| Compound | Space group | Theory | Result |
|---|---|---|---|
| Sr3MnN3 | Cmcm | r²SCAN | average on-site force constant of Sr 104 N/m; average on-site force constant of Mn 417 N/m; average on-site force constant of N 164 N/m |
| ZrSiTe | P4/nmm | r2SCAN+rVV10 | average on-site force constant of Zr 193 N/m; average on-site force constant of Si 127 N/m; average on-site force constant of Te 121 N/m |
| orthorhombic SnInAgSe₄ | #74 | r2SCAN+rVV10 | average on-site force constant of Ag 56 N/m; average on-site force constant of In 105 N/m; average on-site force constant of Sn 130 N/m; average on-site force constant of Se 112 N/m |
| BaIn2Se2S2 | Cccm | r2SCAN+rVV10 | average on-site force constant of Ba 65 N/m; average on-site force constant of In 154 N/m; average on-site force constant of Se 106 N/m; average on-site force constant of S 108 N/m |